| compound | symmetry | functional | result |
|---|---|---|---|
| HfTiV | Imma | r²SCAN | highest magnetic moment on any atom 1.40 μ_B; saturation magnetic polarisation Js 0.55 T; absolute spin polarisation at the Fermi level 63 %; energy advantage of parallel spin alignment over the best alternative arrangement 11 meV per magnetic atom |
| TaO₄Cl | P2₁ | r²SCAN+rVV10 | E_form -1.65 eV atom⁻¹ |
| lithium hydroxide | I4₁/acd | r²SCAN | harmonic vibrational heat capacity per unit volume at 298 K calculated with r2SCAN 3.27 MJ/(m³·K) |
| intermetallic Gd₅Au₁₀Cd₃In₂ | I4/mmm | r²SCAN | bulk modulus B 95 GPa |